Calculated properties

ZrGaCl (space group P4/nmm) by r2SCAN -> density 5.44 g/cm³, energy above competing phases 290 meV/atom, cohesive energy 4.29 eV/atom, states at Fermi level 0.30 per eV per atom
AlAgSr (space group P2₁/c) by r2SCAN -> elastic constant (C11) 64.3 GPa, elastic constant (C12) 22.5 GPa, elastic constant (C13) 37.9 GPa, elastic constant (C22) 58.0 GPa, elastic constant (C23) 40.8 GPa, elastic constant (C33) 63.4 GPa
K₃PoS₂ (space group P6̄2m) by r2SCAN+rVV10 -> nearest neighbours (S–S) 2.15 Å, nearest neighbours (Po–Po) 3.08 Å, nearest neighbours (K–S) 3.09 Å
GaBa₂ (space group I4/mmm) by r2SCAN+rVV10 -> colour CIELAB (L*) 79, colour CIELAB (a*) -4, colour CIELAB (b*) 7, colour CIELAB (C*) 8
AuPtY (space group I4mm) by r2SCAN -> interband ε2 (3 eV) 11, interband ε2 (5 eV) 13
CoMgLa₄ (space group F4̄3m) by r2SCAN -> field gradient Vzz (Mg) -0.09 ×10²¹ V/m², field gradient's asymmetry (Mg) 0.00, quadrupole coupling size (Mg) 0.426 MHz, highest NQR line (Mg) 0.128 MHz, field gradient Vzz (Co) 4.94 ×10²¹ V/m², field gradient's asymmetry (Co) 0.00
AlNbO₄ (aluminum niobate) (space group P2/c) by HSE06 -> volume 10.0 Å³/atom
YAl2Ga2N5 (space group R3m), on the lattice of ScAl2Ga2N5 by r2SCAN -> calculated smallest direct gap 2.720 eV
Ga₅MnLa₃O₁₄ (space group P321) by r2SCAN+U -> calculated band gap 2.96 eV
Hg₃TeSe₂ (space group Cc) by HSE06 + spin-orbit coupling -> undoped conductivity over relaxation time (300 K) 0.58 ×10¹⁸ per Ω m s, undoped conductivity over relaxation time (600 K) 1.6 ×10¹⁸ per Ω m s, undoped conductivity over relaxation time (900 K) 2.9 ×10¹⁸ per Ω m s
CrVC₂ (space group R3̄m) by r2SCAN -> absorption of a small sphere in water (400 to 700 nm) 12 μm²/μm³, absorption of a small sphere in water (700 to 1350 nm) 3.8 μm²/μm³
Mn4RhS8 (space group C2/m), start: HSE06 by G₀W₀@HSE06 -> splitting of the conduction edge between the spins by G0W0 from HSE06 0.00 eV, splitting of the valence edge between the spins by G0W0 from HSE06 0.00 eV